crystal; space group; method; result
Ni3InAs; #57; r2SCAN; "interband imaginary permittivity ε″ at 3 eV 11; interband imaginary permittivity ε″ at 5 eV 9.7"
BaPd4P2; #65; r2SCAN; "interband imaginary permittivity ε″ at 3 eV 10; interband imaginary permittivity ε″ at 5 eV 4.5"
La4CoZn; #216; r2SCAN; "interband imaginary permittivity ε″ at 0.5 eV 115; interband imaginary permittivity ε″ at 0.75 eV 74; interband imaginary permittivity ε″ at 1 eV 57; interband imaginary permittivity ε″ at 1.25 eV 52; interband imaginary permittivity ε″ at 1.5 eV 39; interband imaginary permittivity ε″ at 2 eV 25"
ScNiRuIn; #47; r2SCAN; "interband imaginary permittivity ε″ at 0.5 eV 48; interband imaginary permittivity ε″ at 0.75 eV 44; interband imaginary permittivity ε″ at 1 eV 40; interband imaginary permittivity ε″ at 1.25 eV 37; interband imaginary permittivity ε″ at 1.5 eV 32; interband imaginary permittivity ε″ at 2 eV 18"
Sc6GaS4; #63; r2SCAN; "interband imaginary permittivity ε″ at 0.5 eV 67; interband imaginary permittivity ε″ at 0.75 eV 40; interband imaginary permittivity ε″ at 1 eV 28; interband imaginary permittivity ε″ at 1.25 eV 24; interband imaginary permittivity ε″ at 1.5 eV 16; interband imaginary permittivity ε″ at 2 eV 12"
Ti5Ga2P2; #64; r2SCAN; "interband imaginary permittivity ε″ at 3 eV 15; interband imaginary permittivity ε″ at 5 eV 11"
Nb2PdGa; #123; r2SCAN; "interband imaginary permittivity ε″ at 0.5 eV 93; interband imaginary permittivity ε″ at 0.75 eV 59; interband imaginary permittivity ε″ at 1 eV 42; interband imaginary permittivity ε″ at 1.25 eV 33; interband imaginary permittivity ε″ at 1.5 eV 26; interband imaginary permittivity ε″ at 2 eV 18"
ordered Ba0.25Ca0.75Mg; #123; r2SCAN; "interband imaginary permittivity ε″ at 3 eV 5.7; interband imaginary permittivity ε″ at 5 eV 2.4"
Mg3PdGa12; #123; r2SCAN; "interband imaginary permittivity ε″ at 0.5 eV 172; interband imaginary permittivity ε″ at 0.75 eV 130; interband imaginary permittivity ε″ at 1 eV 101; interband imaginary permittivity ε″ at 1.25 eV 64; interband imaginary permittivity ε″ at 1.5 eV 40; interband imaginary permittivity ε″ at 2 eV 21"
Ba3Ag2; I4/mmm; r²SCAN+rVV10; "interband imaginary permittivity ε″ at 3 eV 7.9; interband imaginary permittivity ε″ at 5 eV 3.7"
CaIrPtGe2; P4/nmm; r2SCAN; "interband imaginary permittivity ε″ at 3 eV 8.0; interband imaginary permittivity ε″ at 5 eV 6.6"
SrPdGa11; #12; r2SCAN; "interband imaginary permittivity ε″ at 0.5 eV 146; interband imaginary permittivity ε″ at 0.75 eV 105; interband imaginary permittivity ε″ at 1 eV 79; interband imaginary permittivity ε″ at 1.25 eV 67; interband imaginary permittivity ε″ at 1.5 eV 53; interband imaginary permittivity ε″ at 2 eV 33"
Mg8Sb; #139; r2SCAN; "interband imaginary permittivity ε″ at 0.5 eV 168; interband imaginary permittivity ε″ at 0.75 eV 81; interband imaginary permittivity ε″ at 1 eV 53; interband imaginary permittivity ε″ at 1.25 eV 33; interband imaginary permittivity ε″ at 1.5 eV 22; interband imaginary permittivity ε″ at 2 eV 12"
Y6PtTe5; #12; r²SCAN+rVV10; "interband imaginary permittivity ε″ at 3 eV 6.0; interband imaginary permittivity ε″ at 5 eV 9.7"
FeRu2Al3; #123; r2SCAN; "interband imaginary permittivity ε″ at 0.5 eV 39; interband imaginary permittivity ε″ at 0.75 eV 33; interband imaginary permittivity ε″ at 1 eV 32; interband imaginary permittivity ε″ at 1.25 eV 23; interband imaginary permittivity ε″ at 1.5 eV 19; interband imaginary permittivity ε″ at 2 eV 17"
ZrTaS4; #12; r²SCAN+rVV10; "interband imaginary permittivity ε″ at 0.5 eV 2.6; interband imaginary permittivity ε″ at 0.75 eV 2.8; interband imaginary permittivity ε″ at 1 eV 0.47; interband imaginary permittivity ε″ at 1.25 eV 0.09; interband imaginary permittivity ε″ at 1.5 eV 0.94; interband imaginary permittivity ε″ at 2 eV 7.6"
LaPtGe2; #63; r2SCAN; "interband imaginary permittivity ε″ at 3 eV 13; interband imaginary permittivity ε″ at 5 eV 8.4"
SrCu4Bi; F-43m; r2SCAN; "interband imaginary permittivity ε″ at 3 eV 13; interband imaginary permittivity ε″ at 5 eV 6.5"
Zn5Ga; Amm2; r2SCAN; "interband imaginary permittivity ε″ at 0.5 eV 47; interband imaginary permittivity ε″ at 0.75 eV 51; interband imaginary permittivity ε″ at 1 eV 53; interband imaginary permittivity ε″ at 1.25 eV 42; interband imaginary permittivity ε″ at 1.5 eV 46; interband imaginary permittivity ε″ at 2 eV 52"
HfZrRh; P4/nmm; r2SCAN; "interband imaginary permittivity ε″ at 3 eV 17; interband imaginary permittivity ε″ at 5 eV 9.7"
TiTa2P; Cmcm; r2SCAN; "interband imaginary permittivity ε″ at 0.5 eV 37; interband imaginary permittivity ε″ at 0.75 eV 39; interband imaginary permittivity ε″ at 1 eV 37; interband imaginary permittivity ε″ at 1.25 eV 33; interband imaginary permittivity ε″ at 1.5 eV 29; interband imaginary permittivity ε″ at 2 eV 22"
Ti3Ru2Ag; #123; r2SCAN; "interband imaginary permittivity ε″ at 0.5 eV 33; interband imaginary permittivity ε″ at 0.75 eV 29; interband imaginary permittivity ε″ at 1 eV 36; interband imaginary permittivity ε″ at 1.25 eV 30; interband imaginary permittivity ε″ at 1.5 eV 26; interband imaginary permittivity ε″ at 2 eV 28"
ZnIn4; I4/mmm; r2SCAN; "interband imaginary permittivity ε″ at 0.5 eV 76; interband imaginary permittivity ε″ at 0.75 eV 82; interband imaginary permittivity ε″ at 1 eV 62; interband imaginary permittivity ε″ at 1.25 eV 37; interband imaginary permittivity ε″ at 1.5 eV 31; interband imaginary permittivity ε″ at 2 eV 12"
ScRuAl; #107; r2SCAN; "interband imaginary permittivity ε″ at 3 eV 13; interband imaginary permittivity ε″ at 5 eV 8.4"